formula & space group & system & method & remark & result \\
\hline
TaMoSe4 & Pmma & sheet, 3 layers & r2SCAN+D3(BJ) & - & cleavage energy Ecl 0.49 J/m^2 \\
ReCrB2 & Amm2 & - & PBEsol & - & E_f -0.40 eV per atom \\
VPt3 on Ga2AsP(110) & - & - & r2SCAN with HSE06 band edges & this method failed its lab check & Schottky barrier Φn 1.06 eV; Schottky barrier Φp 0.75 eV \\
Sr2Pt & Pnnm & - & r2SCAN & - & E_f -0.70 eV per atom \\
PtLa2Ge3 & Pmm2 & - & r2SCAN & - & bandgap calculated with spin–orbit coupling (SOC) 0.00 eV \\
Rb4Ac3ScS8 & R-3m & - & r2SCAN+rVV10 & - & n(S 3p) per atom summed over filled states 4.9; occupied S 3p band centre relative to the VBM -1.04 eV \\
YLa3Ca3S8 & R-3m & - & r2SCAN+rVV10 & - & unsigned quadrupole coupling constant (QCC) of La 15.5 MHz; highest zero-field quadrupole resonance frequency of the La nuclei 3.29 MHz; main component Vzz of the EFG tensor at Y -0.59 ×10²¹ V/m²; ηQ(Y) 0.00 \\
Ga4Pd2Li3 & P-3m1 & - & r2SCAN & - & net magnetic moment μ 0.00 Bohr magnetons per atom \\